Computed values

With DFT-r2SCAN, we obtain for kesterite ZnAg2SiS4 a unit-cell volume (16 atoms) of 332.3 Å³.
With WC, we obtain for Pd2Pt [Cmcm, no. 63] a unit-cell volume of 177.2 Å³ and a number of formula units Z of 4.
Calculations on Ag6TlKSe4 [Cm, no. 8] with LAK yield a unit-cell volume of 627.5 Å³ and a number of atoms in the cell of 24.
With DFT-r2SCAN, we obtain for TiMoInC [P63mc] a unit-cell volume (Z = 2) of 117.2 Å³ and a volume per atom of 14.65 Å³.
With DFT-PBE, we obtain for ZnMg [Pmma, no. 51] a unit-cell volume of 71.96 Å³, a number of formula units Z of 2 and a volume per atom of 17.99 Å³.
Calculations on Au2K2RbCsP2 [Pm, no. 6] with PET-OMat-S (machine-learned potential) yield a unit-cell volume of 258.2 Å³ and a number of formula units Z of 1.
Calculations on ScYTe3 [P2/c, no. 13] with r²SCAN+rVV10 yield a unit-cell volume (40 atoms) of 1285 Å³ and a volume per atom of 32.13 Å³.
With SevenNet-0 (machine-learned potential), we obtain for W2MoTa [P2/m, no. 10] a unit-cell volume (4 atoms) of 66.43 Å³.
Calculations on PbRh5CoMo [Pmmm, no. 47] with DFT-r2SCAN yield a unit-cell volume (Z = 1) of 115.8 Å³.
With DFT-r2SCAN, we obtain for Re2MgSr4O12 [R-3m, no. 166] a unit-cell volume (hexagonal axes) of 710.8 Å³, a number of formula units Z of 3 and a volume per atom of 12.47 Å³.
Calculations on HfAsSe [P4/nmm, no. 129] with r²SCAN+rVV10 yield a unit-cell volume (6 atoms) of 115.7 Å³.
Calculations on Al2Mo [P4/mmm, no. 123] with PET-OMat-S (machine-learned potential) yield a unit-cell volume (3 atoms) of 57.40 Å³.
With SevenNet-0 (machine-learned potential), we obtain for BaSrSn2Cl12 [R-3m] a unit-cell volume (hexagonal axes) of 1764 Å³ and a number of formula units Z of 3.
With r²SCAN+rVV10, we obtain for rock-salt SrO [Fm-3m] a unit-cell volume of 135.8 Å³ and a number of formula units Z of 4.
With DFT-PBEsol, we obtain for TiZrO4 [P2/c, no. 13] a unit-cell volume (12 atoms) of 153.0 Å³.
Calculations on Al2AsP [P4/mmm, no. 123] with PBE+D3(BJ) yield a unit-cell volume of 67.49 Å³ and a number of formula units Z of 1.
Calculations on SiSe2 [P42/mnm] with SCAN yield a unit-cell volume (Z = 2) of 131.5 Å³.
With SevenNet-0 (machine-learned potential), we obtain for Ba2Pb4HfO8 [I4/mmm] a unit-cell volume (Z = 2) of 587.8 Å³.
Calculations on Mo4Nb [C2/m, no. 12] with DFT-r2SCAN yield a unit-cell volume of 160.4 Å³, a number of formula units Z of 2 and a volume per atom of 16.04 Å³.
Calculations on PbBa2F6 [Immm, no. 71] with optB88-vdW yield a unit-cell volume (Z = 2) of 338.4 Å³.
With DFT-PBE, we obtain for K4HBr3 [Pm-3m, no. 221] a unit-cell volume (Z = 1) of 284.8 Å³.
Calculations on ScNaAs2O7 [C2, no. 5] with DFT-r2SCAN yield a unit-cell volume (Z = 2) of 287.3 Å³.
Calculations on Ni6HfSb [P4/mmm, no. 123] with DFT-HSE06 yield a unit-cell volume of 100.3 Å³, a number of atoms in the cell of 8 and a volume per atom of 12.54 Å³.
Calculations on BiCaBa [I4/mmm, no. 139] with r²SCAN+rVV10 yield a unit-cell volume (12 atoms) of 466.3 Å³ and a volume per atom of 38.86 Å³.